Calculated properties

crystal  symmetry  functional  result
ZrSnCl<sub>6</sub>  R-3, No. 148  PET-OMAD-S (machine-learned potential)  unit cell volume (hexagonal axes, Z = 3) 655.1 Å³
Nb<sub>3</sub>NaB<sub>8</sub>  Fmmm, No. 69  r2SCAN  unit cell volume (Z = 4) 446.9 Å³; volume per atom 9.310 Å³
Fe13Co2  C2/m  r2SCAN  unit cell volume 347.4 Å³; number of formula units Z 2
Ni4B3  Pnma  r2SCAN  unit cell volume (Z = 4) 229.9 Å³